We ran PET-OMat-S (machine-learned potential) on RbCuMnS₂ (space group I4̄m2) and found that its unit-cell volume (Z = 2) is 222.2 Å³ and its volume per atom is 22.22 Å³.

When Rh₂NiAl₄ (space group R3̄m) is calculated with DFT (PBEsol), the unit cell volume (hexagonal axes, Z = 3) is 295.8 Å³.

We ran DFT (PBEsol) on Mg2SiSe4 (space group I-42m) and found that its cell volume is 370.3 Å³ and its number of atoms in the cell is 14.

We ran PET-OMAD-S (machine-learned potential) on GeSi₇ (space group P4̄m2) and found that its unit-cell volume is 162.6 Å³, its number of formula units Z is 1 and its volume per atom is 20.32 Å³.

We ran r2SCANh on Ca₂Ga₂O₅ (space group Ima2) and found that its unit cell volume (Z = 4) is 431.6 Å³.

We ran r2SCAN meta-GGA on V₂N (space group P4₂/mnm) and found that its unit cell volume is 63.36 Å³ and its number of formula units Z is 2.

We ran MACE-MPA-0 (a learned potential that was trained on PBE), at its own relaxed structure and not DFT's on RhSn₂ (space group I4/mcm) and found that its volume of the unit cell (Z = 4) is 241.6 Å³ and its volume per atom is 20.13 Å³.

When Sc2NiCu6 (space group C2/m) is calculated with r2SCAN+rVV10, the unit cell volume is 237.8 Å³ and the number of formula units Z is 2.

We ran r2SCAN meta-GGA on MnPt(CN)₃ (space group P1̄) and found that its cell volume V (16 atoms) is 230.6 Å³.

We ran r2SCAN meta-GGA on K₃Na₃Sc₂In₄O₁₂ (space group C2/m) and found that its cell volume is 632.2 Å³ and its number of atoms in the cell is 48.

When NaAgBr₂ (space group P3m1) is calculated with r2SCAN meta-GGA, the conventional cell volume (12 atoms) is 301.7 Å³ and the volume per atom is 25.14 Å³.

When CuBeP (space group F4̄3m) is calculated with r2SCAN meta-GGA, the unit cell volume (Z = 4) is 151.2 Å³ and the volume per atom is 12.60 Å³.

When Na2MgCl2Br2 (space group Cmmm) is calculated with HSE06 hybrid DFT, the volume of the unit cell is 368.5 Å³ and the number of formula units Z is 2.

We ran HSE06 hybrid DFT on Mg(OH)F (space group Pmn21) and found that its volume of the conventional unit cell is 70.32 Å³ and its number of atoms in the cell is 8.

When VOF₃ (space group P4̄2₁m) is calculated with r2SCAN+U+rVV10, the unit cell volume is 245.4 Å³ and the number of formula units Z is 4.

When BaPtIrSi₂ (space group I4̄m2) is calculated with DFT (PBEsol), the volume of the conventional unit cell is 202.7 Å³ and the number of formula units Z is 2.

We ran HSE06 hybrid DFT on TlAlF₆ (space group R3̄) and found that its conventional cell volume (hexagonal axes, Z = 3) is 325.8 Å³.

We ran SevenNet-0 (machine-learned potential) on CaUSi₄ (space group I4̄m2) and found that its cell volume (Z = 2) is 230.7 Å³.

We ran MACE-MPA-0 (machine-learned potential) on TiV₂TaO₈ (space group Pm) and found that its volume of the conventional unit cell (12 atoms) is 133.3 Å³.

When YMnOs (space group Imma) is calculated with r2SCAN meta-GGA, the unit cell volume is 217.1 Å³ and the number of atoms in the cell is 12.

When Ga₄AsP₃ (space group P4̄3m) is calculated with GFN1-xTB (tight binding), the volume of the unit cell is 182.6 Å³, the number of formula units Z is 1 and the volume per atom is 22.82 Å³.

We ran r2SCAN meta-GGA on KO3Cl phase II (space group R3m) and found that its unit cell volume (hexagonal axes) is 242.9 Å³ and its number of atoms in the cell is 15.

When H₂MnFeO₄ (space group Pmc2₁) is calculated with r2SCAN meta-GGA, the unit-cell volume (Z = 2) is 134.9 Å³.

We ran r2SCAN meta-GGA on ordered Hf₀.₅Ti₀.₅N (space group R3̄m) and found that its cell volume (hexagonal axes) is 127.3 Å³ and its number of atoms in the cell is 12.

When Fr₂ThI₆ (space group P3̄m1) is calculated with HSE06 hybrid DFT, the conventional cell volume (Z = 1) is 465.5 Å³.

We ran r2SCAN+rVV10 on GaAlTe2 (space group P63mc) and found that its cell volume is 245.6 Å³ and its number of atoms in the cell is 8.

When Ti₃Ta₂Ru₄Co (space group P4mm) is calculated with r2SCAN meta-GGA, the volume of the unit cell is 146.3 Å³ and the number of atoms in the cell is 10.

When PdAu₃Sn (space group P3m1) is calculated with PET-OMAD-S (machine-learned potential), the volume of the unit cell is 95.61 Å³ and the number of atoms in the cell is 5.

We ran r2SCAN+rVV10 on C₁₆H₁₀ClN₃O₂Zn (space group P2₁/m) and found that its unit-cell volume is 654.7 Å³ and its number of formula units Z is 2.

When Hf₆FeSe₂ (space group P6̄2m) is calculated with DFT (PBEsol), the volume of the conventional unit cell (9 atoms) is 163.0 Å³.

We ran r2SCAN meta-GGA on TiNiTl (space group P-62m) (remark: doubtful) and found that its cell volume is 146.0 Å³, its number of formula units Z is 3 and its volume per atom is 16.22 Å³.

When TaSnSe₄ (space group P6̄m2) is calculated with rev-vdW-DF2, the cell volume (6 atoms) is 144.4 Å³ and the volume per atom is 24.06 Å³.